Simulation summary

When KCu$_2$VCl$_8$ in P$\bar{1}$ is calculated with HSE06, the calculated band gap is 0.76 eV.
When Cs$_3$OCl in Pnma is calculated with r2SCAN+rVV10, the calculated band gap is 2.32 eV.
We ran HSE06 on VPt in P4/mmm (+2% uniaxial strain along [001], other dimensions held) and found that its calculated band gap is 0.00 eV.
When Sm(CN$_2$)Cl in P2$_1$/m is calculated with HSE06 (remark: 4f levels left out), the calculated band gap is 4.56 eV.
When AgNiZn$_2$ in P4/mmm (cell parameters taken from RhNiZn$_2$) is calculated with SOGGA, the calculated band gap is 0.00 eV.
When SnP$_2$N$_4$ in Pna2$_1$ is calculated with HSE06, the calculated band gap is 3.35 eV.
We ran r2SCAN on Cu3MnS4 in P-43m and found that its calculated band gap is 0.32 eV.
We ran HSE06 on TlNi(CO3)2 in R-3 and found that its calculated band gap is 0.88 eV.
When Ta3CSe3 in R-3 is calculated with HSE06, the calculated band gap is 0.00 eV.
We ran TPSS on RhIrNi$_2$Al$_4$ in Pmm2 and found that its calculated band gap is 0.00 eV.
We ran HSE06 on SrRhAsF in P4/nmm and found that its calculated band gap is 0.00 eV.
We ran HSE06 on Na4CdAs2 in R-3m (+2.4% biaxial strain in the (0001) plane) and found that its calculated band gap is 1.01 eV.
When MgZrTe2 in P63/mmc is calculated with HSE06, the calculated band gap is 0.51 eV.
We ran HSE06 on Mg15ZnO16 in P4/mmm and found that its calculated band gap is 6.08 eV.
We ran HSE06 on RuIr$_3$ in P4/mmm (cell parameters taken from FeIr$_3$) and found that its calculated band gap is 0.00 eV.
When Zr$_2$SnO$_6$ in P4$_2$/mnm is calculated with HSE06, the calculated band gap is 4.38 eV.